First-principles data

| formula | space group | functional | remark | conduction-band effective mass [m₀] |
|---|---|---|---|---|
| Ca2(BO3)Cl | P21/c | DFT (r2SCAN) | - | 0.51 |
| AgVF6 | C2/m | DFT (r2SCAN) | - | 9.30 |
| Au3AsS4 | Pmn21 | TASK | doubtful | 1.23 |
| Na3AuO | Pm-3m | PBEsol+D3(BJ) | - | 0.22 |